DFT results

[PBEsol] tetragonal Cu2LaBaGe2 in P4mm: resistivity times mean free path, ρλ (in the basal plane) = 19.52 10⁻¹⁶ Ω m², resistivity times mean free path, ρλ (along c) = 169.5 10⁻¹⁶ Ω m², Poisson's ratio (Hill average) = 0.248, longitudinal speed of sound in a polycrystal = 3.413 km/s, transverse speed of sound in a polycrystal = 1.975 km/s, elastic Debye temperature = 230.9 K
[r2SCAN] monoclinic Hf6C3ON2 in C2/m: states at the Fermi level per eV per atom of its element (Hf 5d) = 0.34, states at the Fermi level per eV per atom of its element (C 2p) = 0.073, states at the Fermi level per eV per atom of its element (O 2p) = 0.077, states at the Fermi level per eV per atom of its element (N 2p) = 0.095
[r2SCAN] orthorhombic ZnPt2Sc2 in Immm: states at Fermi level with spin-orbit coupling = 0.71 per eV per atom, cohesive energy with spin-orbit coupling = 5.04 eV/atom
[HSE06 + spin-orbit coupling] In0.4375Ga0.5625As/In0.3125Al0.6875As on In0.25Al0.75As(001): electron barrier from the first layer into the second = 0.767 eV, hole barrier from the first layer into the second = 0.388 eV, theoretical first layer's gap = 0.743 eV, theoretical second layer's gap = 1.90 eV
[HSE06] monoclinic GaCdAgTe2Se in Cc, +1.5% equibiaxial strain in (100): volume = 31 Å³/atom
[MACE-MPA-0 (machine-learned potential)] D019 SnFe3 in P63/mmc, +2.4% equibiaxial strain in (0001), other strain components zero: lowest optical phonon at the zone centre (negative if imaginary) = 69.02 cm⁻¹
[PBEsol] tetragonal GaRu2V in P42/mmc: formation energy = -0.4 eV/atom
[PBEsol] Sc3SiSe2 in C2/m, C2/m order: formation energy = -1.4 eV/atom
[r2SCAN] orthorhombic AuLiS in Fddd: rms displacement along one axis at 298 K (Li) = 0.170 Å, rms displacement along one axis at 298 K (Au) = 0.143 Å, rms displacement along one axis at 298 K (S) = 0.134 Å
[r2SCAN] orthorhombic Au4ZrMg in Cmmm: shear modulus = 46.1 GPa, Young's modulus = 124 GPa, Poisson ratio = 0.35, density = 13.8 g/cm³, hydrostatic bulk modulus = 136 GPa, universal anisotropy index = 2.2
[r2SCAN] monoclinic NaSbBr4 in C2/c: r2SCAN gap without the coupling = 2.97 eV
[r2SCAN] monoclinic Bi2Rh3As2 in P21/c: states at Fermi level with spin-orbit coupling = 0.62 per eV per atom
[G0W0 with the Wannier-Mott model (from r2SCAN)] monoclinic SnAg2K2Se4 in P2/c (remark: with the binding by the Wannier-Mott model): theoretical optical gap by G0W0 and the Bethe-Salpeter equation = 2.06 eV, energy of the lowest direct exciton by G0W0 and the Bethe-Salpeter equation = 2.06 eV; vs expt.: SnAg2K2Se4 (monoclinic): band gap = 1.8 eV (single crystal)
[r2SCAN] monoclinic MnMg5S6 in C2/m: elastic constant (C46) = -2.5 GPa
[r2SCAN] tetragonal Bi2Ni2TiMg in I-42d: hole Frohlich coupling = 0.129, hole polaron binding = 3.7 meV, mean longitudinal polar phonon = 28 meV
[r2SCAN+rVV10] triclinic C10H8BrNO2 in P-1: elastic constant (C45) = 0.9 GPa, elastic constant (C46) = -1.5 GPa, elastic constant (C56) = 0.3 GPa